Simulation summary

Fe2Ti4N3 (P4/mmm, No. 123), double counting: fixed, bands: r2scan, kelvin: 600 by r2SCAN+DMFT at 600 K with a fixed double counting -> magnetic ions' share of the states at the poorer edge of the gap by DMFT, taken as 0 if there is no gap or a wide band sets it 0.00 %
Sr7Al2Ti4V2As2O17 (I4/mmm, No. 139), double counting: following, bands: pbesol, kelvin: 600 by PBEsol+DMFT at 600 K -> magnetic ions' share of the states at the poorer edge of the gap by DMFT, taken as 0 if there is no gap or a wide band sets it 0.00 %
monoclinic iron germanide by r2SCAN+DMFT at 600 K with a fixed double counting -> magnetic ions' share of the states at the poorer edge of the gap by DMFT, taken as 0 if there is no gap or a wide band sets it 0.00 %, mean lasting moment of the Fe atoms by DMFT 1.09 μB
FeAlTiO5 (Cmc2_1, No. 36), double counting: following, bands: pbesol, kelvin: 600 by PBEsol+DMFT at 600 K with no U on the anions -> magnetic ions' share of the states at the poorer edge of the gap by DMFT, taken as 0 if there is no gap or a wide band sets it 1 %
FeGaGe (Fddd, No. 70) by r2SCAN+DMFT at 600 K with a fixed double counting -> magnetic ions' share of the states at the poorer edge of the gap by DMFT, taken as 0 if there is no gap or a wide band sets it 0.00 %
VCrMn4Co6B6 (Amm2, No. 38) by r2SCAN+DMFT at 600 K with a fixed double counting -> magnetic ions' share of the states at the poorer edge of the gap by DMFT, taken as 0 if there is no gap or a wide band sets it 0.00 %
LiCoN (Pnma, No. 62), double counting: following, bands: pbesol, kelvin: 600 by PBEsol+DMFT at 600 K -> magnetic ions' share of the states at the poorer edge of the gap by DMFT, taken as 0 if there is no gap or a wide band sets it 0.00 %
K2Fe5Se5 (I4/m, No. 87) by PBEsol+DMFT at 600 K with a fixed double counting -> magnetic ions' share of the states at the poorer edge of the gap by DMFT, taken as 0 if there is no gap or a wide band sets it 0.00 %, mean lasting moment of the Fe atoms by DMFT 2.80 μB
ZrNbMn3Si (P-3m1), double counting: fixed, bands: r2scan, kelvin: 600 by r2SCAN+DMFT at 600 K with a fixed double counting -> magnetic ions' share of the states at the poorer edge of the gap by DMFT, taken as 0 if there is no gap or a wide band sets it 0.00 %
Cr6CoGa3 (P4/mmm), double counting: fixed, bands: pbesol, kelvin: 600 by PBEsol+DMFT at 600 K with a fixed double counting -> magnetic ions' share of the states at the poorer edge of the gap by DMFT, taken as 0 if there is no gap or a wide band sets it 0.00 %
FeCoNi2B2 (P-42m, No. 111), double counting: fixed, bands: r2scan, kelvin: 600 by r2SCAN+DMFT at 600 K with a fixed double counting -> magnetic ions' share of the states at the poorer edge of the gap by DMFT, taken as 0 if there is no gap or a wide band sets it 0.00 %
NbMnSi (P-62m), double counting: fixed, bands: r2scan, kelvin: 600 by r2SCAN+DMFT at 600 K with a fixed double counting -> magnetic ions' share of the states at the poorer edge of the gap by DMFT, taken as 0 if there is no gap or a wide band sets it 0.00 %
Ni4Pd (I4/mmm, No. 139), double counting: fixed, bands: pbesol, kelvin: 600 by PBEsol+DMFT at 600 K with a fixed double counting -> magnetic ions' share of the states at the poorer edge of the gap by DMFT, taken as 0 if there is no gap or a wide band sets it 0.00 %
Ca5Pd3N5 (P4/mmm, No. 123), u: 9.3, j: 0.93, double counting: fixed, bands: pbesol, kelvin: 600 by PBEsol+DMFT at 600 K with U = 9.3 eV, J = 0.93 eV and a fixed double counting -> magnetic ions' share of the states at the poorer edge of the gap by DMFT, taken as 0 if there is no gap or a wide band sets it 0.00 %
Li2VMo3N6 (P63/mcm), double counting: following, bands: pbesol, kelvin: 600 by PBEsol+DMFT at 600 K -> magnetic ions' share of the states at the poorer edge of the gap by DMFT, taken as 0 if there is no gap or a wide band sets it 0.00 %
Fe5Ir (Cmmm, No. 65) by PBEsol+DMFT at 600 K with a fixed double counting -> magnetic ions' share of the states at the poorer edge of the gap by DMFT, taken as 0 if there is no gap or a wide band sets it 0.00 %, mean lasting moment of the Fe atoms by DMFT 2.14 μB
ScMo3Mn2Ru6Ga4 (R-3m, No. 166), double counting: fixed, bands: pbesol, kelvin: 600 by PBEsol+DMFT at 600 K with a fixed double counting -> magnetic ions' share of the states at the poorer edge of the gap by DMFT, taken as 0 if there is no gap or a wide band sets it 0.00 %
Fe3Pt5 (Ibam) by r2SCAN+DMFT at 600 K with a fixed double counting -> magnetic ions' share of the states at the poorer edge of the gap by DMFT, taken as 0 if there is no gap or a wide band sets it 0.00 %, mean lasting moment of the Fe atoms by DMFT 2.64 μB
Co5AlSi2 (P4/mmm, No. 123) by PBEsol+DMFT at 600 K with a fixed double counting -> magnetic ions' share of the states at the poorer edge of the gap by DMFT, taken as 0 if there is no gap or a wide band sets it 0.00 %
V2BeP (P2_1/m, No. 11) by PBEsol+DMFT at 600 K with a fixed double counting -> magnetic ions' share of the states at the poorer edge of the gap by DMFT, taken as 0 if there is no gap or a wide band sets it 0.00 %
TiFeSi (P-62m, No. 189) by r2SCAN+DMFT at 600 K with a fixed double counting -> magnetic ions' share of the states at the poorer edge of the gap by DMFT, taken as 0 if there is no gap or a wide band sets it 0.00 %
antiperovskite Cr3GaN (Pm-3m, No. 221), double counting: following, bands: pbesol, kelvin: 600 by PBEsol+DMFT at 600 K -> magnetic ions' share of the states at the poorer edge of the gap by DMFT, taken as 0 if there is no gap or a wide band sets it 0.00 %
Cu4Co5Se8 (P4/mmm, No. 123), double counting: fixed, bands: pbesol, kelvin: 600 by PBEsol+DMFT at 600 K with a fixed double counting -> magnetic ions' share of the states at the poorer edge of the gap by DMFT, taken as 0 if there is no gap or a wide band sets it 0.00 %
FeAl2Ge (P4_2/mnm, No. 136), double counting: fixed, kelvin: 600 by PBEsol+DMFT at 600 K with a fixed double counting -> magnetic ions' share of the states at the poorer edge of the gap by DMFT, taken as 0 if there is no gap or a wide band sets it 0.00 %